Simulation summary

CuAgAl in P2/m by r²SCAN => total spin moment 0.00 μB per formula unit
NiCuZn2 in Fm-3m by r²SCAN => total spin moment 0.00 μB per formula unit
monoclinic Ag2Ga2Te3Se in C2, no. 5 by r2SCAN+rVV10 => total spin moment 0.00 μB per formula unit
trigonal NaTlUF6 (sodium thallium uranium fluoride) in P-31c, no. 163 by r2SCAN+U => total spin moment 2.00 μB per formula unit